HfZr2O2 (Amm2) / r²SCAN / cell volume 150.3 Å³ / number of formula units Z 2
alpha-BaAlF$_5$ / r²SCAN / conventional cell volume 375.2 Å³ / number of formula units Z 4
Nb2Ga4C5 (R-3m) / r²SCAN / unit cell volume (hexagonal axes, Z = 3) 389.7 Å³
orthorhombic intermetallic Zr$_4$Mo$_4$Al$_3$Ga (Amm2) / r²SCAN+SOC / unit cell volume (24 atoms) 434.3 Å³
orthorhombic intermetallic ThRhAl$_2$ (Cmcm) / r²SCAN / unit cell volume 314.9 Å³ / number of formula units Z 4
tetragonal Cd$_2$PCl (I-42d) / HSE06+D3 / unit-cell volume (Z = 4) 430.1 Å³
cubic La$_4$SbP$_3$ (Pm-3m) / PET-OMAD-S (machine-learned potential) / volume of the conventional unit cell 230.3 Å³ / number of formula units Z 1 / volume per atom 28.79 Å³
tetragonal intermetallic Mg$_2$CoPtCu$_4$ (I4/mmm) / MS-B86bl (remark: not the ground state) / unit-cell volume 212.6 Å³ / number of formula units Z 2
Sc4GaC2Bi (P-6m2) / r²SCAN / conventional cell volume (8 atoms) 144.1 Å³
PtCu2 (I4/mmm) / PET-OMat-S (machine-learned potential) / unit cell volume 78.73 Å³ / number of formula units Z 2
tetragonal intermetallic Fe$_5$Co$_4$Ni (P4/mmm) / EAM (force field) / volume of the conventional unit cell 114.0 Å³ / number of atoms in the cell 10
hexagonal rhenium boride ReB$_2$ (P6$_3$/mmc) / PET-OMAD-S (machine-learned potential) / cell volume (Z = 4) 106.2 Å³